Computed values

Al2GaB2P5 [R3m] was studied in PBEsol, where its CBM effective mass equals 0.40 m_0.
Within SevenNet-0 (machine-learned potential), Ga4P3F3 [Cm] is found to have a bulk modulus of 47 GPa.
GaPd2Ba2 [C2/c] was studied in r2SCAN, where its DOS(E_F) equals 0.28 per eV per atom.
Hole carriers in C16H8Cl2Cu2N4O2 [P-1] was studied in r2SCAN + spin-orbit coupling (remark: The undoped crystal's own electrons and holes change the coefficient by 10 μV/K or more up to 10¹⁹ per cm³ at 300 K, up to 10²⁰ at 600 K and up to 10²¹ at 900 K, and the second set's often at heavier doping and lower temperature too. Those values hang on the gap, and on giving electrons and holes the same relaxation time. r2SCAN usually makes a gap too narrow. HSE06 gives these bands a gap of 0.80 eV; The holes are so heavy that they may hop rather than move in bands, which the calculation assumes), where its thermoelectric power (TEP) at 900 K with doping of 1e+18 per cubic centimetre equals 143 uV/K, its thermoelectric power (TEP) at 900 K with doping of 1e+19 per cubic centimetre equals 145 uV/K, its thermoelectric power (TEP) at 900 K with doping of 1e+20 per cubic centimetre equals 162 uV/K and its thermoelectric power (TEP) at 900 K with doping of 1e+21 per cubic centimetre equals 185 uV/K.
A Sr atom occupying a Zr lattice site paired with a Nb atom occupying a Zr lattice site in m-zirconia was studied in HSE06 (remark: the host may rearrange around Nb_Zr–Sr_Zr(+2); a lower state of Nb_Zr–Sr_Zr(+2) may be missing; the host may rearrange around Sr_Zr(0)), where its binding energy of the complex (positive means attraction) for (Nb_Zr-Sr_Zr)^{••} formed from Nb_Zr^{•} + Sr_Zr^{×} + h⁺ equals 0.64 eV.
Sn2Ge5Si [P3m1] (+1.5% uniaxial strain along [0001]) was studied in GFN1-xTB (tight binding), where its lowest q = 0 optical phonon frequency ν_opt (minus sign if imaginary) equals 31.79 cm^-1.
Within r2SCAN, BaGeS2 [Pm] (remark: without LO-TO splitting) is found to have a highest optical phonon frequency at Γ of 354 cm^-1.
Pd5Sr2Sb3(110) surface [Ibam] was studied in r2SCAN (remark: perhaps lowered by a distortion), where its γ_surf equals 0.84 J/m².
Within r2SCAN, UNi2B2C [I4/mmm] is found to have an occupation n_2p per B atom of 2.5, an occupied B 2p band centre relative to E_F of -4.60 eV, an occupation n_2p per C atom of 3.1 and an occupied C 2p band centre relative to E_F of -4.96 eV.
RhNiSi [P4/nmm] was studied in r2SCAN, where its computed band gap equals 0.00 eV.
Within r2SCAN+U, MgNi3P4O14 [P21/c] is found to have a volume of 10.5 Å^3/atom.
Pt3IrNi4 [C2/m] was studied in r2SCAN, where its average Ni Bader charge equals 0.41 e, its average Ir Bader charge equals -0.26 e and its average Pt Bader charge equals -0.45 e.